Compound; Symmetry; System; Method; Result
HfScAs; P4/nmm; -; DFT-r2SCAN; N(E) within ~0.4 eV of EF 0.704 states/eV per atom
COSe; R3m; in the COS lattice; PBEsol+D3(BJ); directionally averaged hole effective mass (harmonic mean) 2.385 mₑ